Calculated properties

Calculations on V2Ti2AlN3 [No. 194] with DFT-PBEsol yield a net moment of 0.00 μB per formula unit. Calculations on Ti2RhCu2Ge2Si2 [P4mm] with DFT-r2SCAN yield a net moment of 0.00 μB per formula unit. Calculations on KSiH3S [No. 12] with DFT-HSE06 yield a net moment of 0.00 μB per formula unit. Calculations on Ti2NbTe4 [C2/m] with DFT-PBEsol (remark: another spin order may be lower) yield a net moment of 0.60 μB per formula unit. Calculations on pyrochlore Ta2Cd2O7 with DFT-r2SCAN yield a net moment of 0.00 μB per formula unit. Calculations on Ag2Lu5Sb [No. 140] with r²SCAN+rVV10 yield a net moment of 0.00 μB per formula unit. With r²SCAN+rVV10, we obtain for CsCuTe [Cmcm] a net moment of 0.00 μB per formula unit. With DFT-HSE06, we obtain for CrO3 [Ama2] a net moment of 0.00 μB per formula unit. Calculations on L10 CoNi [P4/mmm] with DFT-PBE yield a net moment of 2.4 μB per formula unit. With DFT-HSE06, we obtain for DyRbO2 [No. 166] (remark: other calculations of this phase find no net moment) a net moment of 5.0 μB per formula unit. Calculations on monoclinic As2Te3 with r²SCAN+rVV10 yield a net moment of 0.00 μB per formula unit. With DFT-r2SCAN, we obtain for Y3Se2 [No. 62] a net moment of 0.00 μB per formula unit.